First-principles data

[HSE06] monoclinic hafnia, nearest-neighbor Ta_Hf–Ba_Hf pair: metastable trap level Et − Ev (0/-1) = 1.32 eV, metastable trap depth Ec − Et (0/-1) = 4.37 eV
[HSE06] α-Al2O3 [R-3c], C on Al's site next to Ca on Al's site (remark: C_Al–Ca_Al(-6) can rearrange into a lower defect; C_Al–Ca_Al(-6) has rearranged away from the named sites; the host may rearrange around C_Al–Ca_Al(-6); C_Al–Ca_Al(-6) may not be converged): metastable trap level Et − Ev (-5/-6) = 7.08 eV, metastable trap depth Ec − Et (-5/-6) = 1.03 eV